Simulation summary

MgZnSn2As4 (I-4) | r2SCAN+rVV10 | mean linear CTE at room temperature: 5.2 ×10⁻⁶ K⁻¹ | mean coefficient of linear thermal expansion from 300 to 1000 K: 5.7 ×10⁻⁶ K⁻¹ | fully quasi-harmonic thermal expansion coefficient at room temperature: 5.3 ×10⁻⁶ K⁻¹ | average Gruneisen parameter at room temperature: 0.61 | thermal pressure coefficient at room temperature: 0.91 MPa/K | zero-point volume expansion: 0.36 % of volume
Sc8Te (P-62m) | DFT-r2SCAN | mean linear CTE at room temperature: 11.4 ×10⁻⁶ K⁻¹ | mean coefficient of linear thermal expansion from 300 to 1000 K: 12.1 ×10⁻⁶ K⁻¹ | fully quasi-harmonic thermal expansion coefficient at room temperature: 12.0 ×10⁻⁶ K⁻¹ | electronic component αe of the coefficient of thermal expansion: 0.2 ×10⁻⁶ K⁻¹ | average Gruneisen parameter at room temperature: 1.24 | thermal pressure coefficient at room temperature: 2.0 MPa/K
pyrochlore In2Si2O7 | DFT-r2SCAN | mean linear CTE at room temperature: 7.5 ×10⁻⁶ K⁻¹ | mean coefficient of linear thermal expansion from 300 to 1000 K: 9.2 ×10⁻⁶ K⁻¹ | fully quasi-harmonic thermal expansion coefficient at room temperature: 7.9 ×10⁻⁶ K⁻¹ | average Gruneisen parameter at room temperature: 1.96 | thermal pressure coefficient at room temperature: 5.7 MPa/K | zero-point volume expansion: 0.81 % of volume